DFT results

When BaLaTi₂O₆ (P4/mmm, No. 123) is calculated with r²SCAN+U, the bare intraband plasma frequency ħω_p is 2.69 eV, the lowest unscreened intraband plasma energy over electric-field directions is 2.62 eV, the lowest-energy plasmon is 1.21 eV, the energy width of the transparent range above the plasmon is 2.95 eV, the solar energy absorption of an opaque layer is 76 % and the visible light transmission (VLT) through a 10 nm film is 93 %.
We ran r²SCAN on Pd3Cu2Ga (Cmmm) and found that its CIELAB lightness L* is 81, its a* is -1, its colour coordinate b* is 5 and its C* is 5.